Simulation summary

FeLiSe4O10 in Pnc2
functional: r2SCAN+U
electron density-of-states effective mass: 20 m₀
effective density of states at the conduction band edge at 300 K: 2.3e+21 per cm³
gap to the next-higher conduction band in the same spin channel: 0.00 eV
hole effective mass m_p*: 1.4 m₀
DOS effective mass m*_DOS (holes): 1.9 m₀
effective density of states at the valence band edge at 300 K: 6.7e+19 per cm³

CsRbNpF6 in P-31c
functional: r2SCAN
electron density-of-states effective mass: 29 m₀
effective density of states at the conduction band edge at 300 K: 4e+21 per cm³
gap to the next-higher conduction band in the same spin channel: 0.00 eV
DOS effective mass m*_DOS (holes): 31 m₀
effective density of states at the valence band edge at 300 K: 4.3e+21 per cm³
VB1–VB2 splitting in the spin channel of the VBM: 0.00 eV

C12H16Cl2N4O5 in P-1
functional: r2SCAN+rVV10
electron density-of-states effective mass: 6.8 m₀
effective density of states at the conduction band edge at 300 K: 4.4e+20 per cm³
E_CB2 − E_CB1: 0.03 eV
hole effective mass m_p*: 5.4 m₀
DOS effective mass m*_DOS (holes): 5.7 m₀
effective density of states at the valence band edge at 300 K: 3.4e+20 per cm³

Sc2Sr3O5Te in P4/mmm
functional: r2SCAN
electron density-of-states effective mass: 0.53 m₀
effective density of states at the conduction band edge at 300 K: 9.6e+18 per cm³
E_CB2 − E_CB1: 0.16 eV
hole effective mass m_p*: 0.69 m₀
DOS effective mass m*_DOS (holes): 3.9 m₀
effective density of states at the valence band edge at 300 K: 2e+20 per cm³

Tutton salt Rb2Cu(SO4)2·6H2O
functional: r2SCAN
electron density-of-states effective mass: 14 m₀
effective density of states at the conduction band edge at 300 K: 1.3e+21 per cm³
gap to the next-higher conduction band in the same spin channel: 0.00 eV
E_CBM(opposite spin) − E_CBM: 3.06 eV
DOS effective mass m*_DOS (holes): 13 m₀
effective density of states at the valence band edge at 300 K: 1.2e+21 per cm³

SnCdCu2Se2S2 in C2
functional: r2SCAN
electron density-of-states effective mass: 0.050 m₀
effective density of states at the conduction band edge at 300 K: 2.8e+17 per cm³
E_CB2 − E_CB1: 1.97 eV
hole effective mass m_p*: 0.89 m₀
DOS effective mass m*_DOS (holes): 1.8 m₀
effective density of states at the valence band edge at 300 K: 5.9e+19 per cm³

CaAg2CoF6 in P21/c
functional: r2SCAN+U
electron density-of-states effective mass: 0.34 m₀
effective density of states at the conduction band edge at 300 K: 5e+18 per cm³
gap to the next-higher conduction band in the same spin channel: 1.70 eV
E_CBM(opposite spin) − E_CBM: 0.06 eV
hole effective mass m_p*: 48 m₀
DOS effective mass m*_DOS (holes): 20 m₀

C12N2F10 in C2/c
functional: r2SCAN+rVV10
electron density-of-states effective mass: 4.4 m₀
effective density of states at the conduction band edge at 300 K: 2.3e+20 per cm³
E_CB2 − E_CB1: 0.14 eV
DOS effective mass m*_DOS (holes): 28 m₀
effective density of states at the valence band edge at 300 K: 3.7e+21 per cm³
energy offset between the first and second valence bands: 0.00 eV

LiTlN2O6 in C2/c
functional: r2SCAN
electron density-of-states effective mass: 4.3 m₀
effective density of states at the conduction band edge at 300 K: 2.2e+20 per cm³
E_CB2 − E_CB1: 0.02 eV
hole effective mass m_p*: 4.7 m₀
DOS effective mass m*_DOS (holes): 6.9 m₀
effective density of states at the valence band edge at 300 K: 4.5e+20 per cm³

Mn3CsO6 in C2/m
functional: r2SCAN+U
electron density-of-states effective mass: 6.9 m₀
effective density of states at the conduction band edge at 300 K: 4.5e+20 per cm³
gap to the next-higher conduction band in the same spin channel: 0.10 eV
hole effective mass m_p*: 7.3 m₀
DOS effective mass m*_DOS (holes): 10 m₀
effective density of states at the valence band edge at 300 K: 8.1e+20 per cm³

CrZnRb2S4 in Fddd
functional: r2SCAN+rVV10
electron density-of-states effective mass: 7.2 m₀
effective density of states at the conduction band edge at 300 K: 4.8e+20 per cm³
gap to the next-higher conduction band in the same spin channel: 0.00 eV
hole effective mass m_p*: 9.8 m₀
DOS effective mass m*_DOS (holes): 8.4 m₀
effective density of states at the valence band edge at 300 K: 6.1e+20 per cm³

β-LaSc3(BO3)4 in R32
functional: r2SCAN
electron density-of-states effective mass: 39 m₀
effective density of states at the conduction band edge at 300 K: 6e+21 per cm³
E_CB2 − E_CB1: 0.00 eV
hole effective mass m_p*: 2.1 m₀
DOS effective mass m*_DOS (holes): 1.9 m₀
effective density of states at the valence band edge at 300 K: 6.4e+19 per cm³

FrAgO in I4/mmm
functional: r2SCAN+rVV10
electron density-of-states effective mass: 0.60 m₀
effective density of states at the conduction band edge at 300 K: 1.2e+19 per cm³
E_CB2 − E_CB1: 0.21 eV
hole effective mass m_p*: 2.2 m₀
DOS effective mass m*_DOS (holes): 2.7 m₀
effective density of states at the valence band edge at 300 K: 1.1e+20 per cm³

Rb4Y3NpS8 in R-3m
functional: r2SCAN+rVV10
electron density-of-states effective mass: 0.55 m₀
effective density of states at the conduction band edge at 300 K: 1e+19 per cm³
gap to the next-higher conduction band in the same spin channel: 0.02 eV
E_CBM(opposite spin) − E_CBM: 0.14 eV
hole effective mass m_p*: 2.2 m₀
DOS effective mass m*_DOS (holes): 2.7 m₀

potassium hexafluoroaurate(V) (KAuF6) in R-3m
functional: r2SCAN
electron density-of-states effective mass: 12 m₀
effective density of states at the conduction band edge at 300 K: 1.1e+21 per cm³
E_CB2 − E_CB1: 0.00 eV
hole effective mass m_p*: 4.6 m₀
DOS effective mass m*_DOS (holes): 9.3 m₀
effective density of states at the valence band edge at 300 K: 7.1e+20 per cm³

C10H18O6 in P21/c
functional: r2SCAN+rVV10
electron density-of-states effective mass: 2.8 m₀
effective density of states at the conduction band edge at 300 K: 1.2e+20 per cm³
E_CB2 − E_CB1: 0.00 eV
hole effective mass m_p*: 8.8 m₀
DOS effective mass m*_DOS (holes): 8.7 m₀
effective density of states at the valence band edge at 300 K: 6.4e+20 per cm³

CuK5P2 in R-3m
functional: r2SCAN+rVV10
electron density-of-states effective mass: 0.28 m₀
effective density of states at the conduction band edge at 300 K: 3.7e+18 per cm³
E_CB2 − E_CB1: 1.40 eV
hole effective mass m_p*: 3.8 m₀
DOS effective mass m*_DOS (holes): 13 m₀
effective density of states at the valence band edge at 300 K: 1.2e+21 per cm³

SrSn3Te4 in Cmmm
functional: r2SCAN+rVV10
electron density-of-states effective mass: 0.25 m₀
effective density of states at the conduction band edge at 300 K: 3.1e+18 per cm³
E_CB2 − E_CB1: 0.00 eV
hole effective mass m_p*: 0.062 m₀
DOS effective mass m*_DOS (holes): 0.068 m₀
effective density of states at the valence band edge at 300 K: 4.5e+17 per cm³

TaTiFeO6 in P42nm
functional: r2SCAN+U
electron density-of-states effective mass: 12 m₀
effective density of states at the conduction band edge at 300 K: 1.1e+21 per cm³
gap to the next-higher conduction band in the same spin channel: 0.00 eV
hole effective mass m_p*: 2.0 m₀
DOS effective mass m*_DOS (holes): 2.0 m₀
effective density of states at the valence band edge at 300 K: 7.1e+19 per cm³

KIF2 in R-3m
functional: r2SCAN
electron density-of-states effective mass: 0.92 m₀
effective density of states at the conduction band edge at 300 K: 2.2e+19 per cm³
E_CB2 − E_CB1: 3.42 eV
hole effective mass m_p*: 2.5 m₀
DOS effective mass m*_DOS (holes): 5.0 m₀
effective density of states at the valence band edge at 300 K: 2.8e+20 per cm³

AlMg2LiS4 in Pmn21
functional: r2SCAN
electron density-of-states effective mass: 0.31 m₀
effective density of states at the conduction band edge at 300 K: 4.3e+18 per cm³
E_CB2 − E_CB1: 0.61 eV
hole effective mass m_p*: 2.1 m₀
DOS effective mass m*_DOS (holes): 2.9 m₀
effective density of states at the valence band edge at 300 K: 1.2e+20 per cm³

PuK3Rb2O6 in C2/m
functional: r2SCAN
electron density-of-states effective mass: 15 m₀
effective density of states at the conduction band edge at 300 K: 1.4e+21 per cm³
gap to the next-higher conduction band in the same spin channel: 0.00 eV
E_CBM(opposite spin) − E_CBM: 0.17 eV
hole effective mass m_p*: 9.5 m₀
DOS effective mass m*_DOS (holes): 8.3 m₀

Ac2CsF7 in Cmmm
functional: r2SCAN
electron density-of-states effective mass: 0.57 m₀
effective density of states at the conduction band edge at 300 K: 1.1e+19 per cm³
E_CB2 − E_CB1: 2.33 eV
hole effective mass m_p*: 3.4 m₀
DOS effective mass m*_DOS (holes): 12 m₀
effective density of states at the valence band edge at 300 K: 1.1e+21 per cm³

UY2K3Se6 in C2/m
functional: r2SCAN+rVV10
electron density-of-states effective mass: 0.79 m₀
effective density of states at the conduction band edge at 300 K: 1.8e+19 per cm³
gap to the next-higher conduction band in the same spin channel: 0.36 eV
E_CBM(opposite spin) − E_CBM: 0.16 eV
hole effective mass m_p*: 10 m₀
DOS effective mass m*_DOS (holes): 7.7 m₀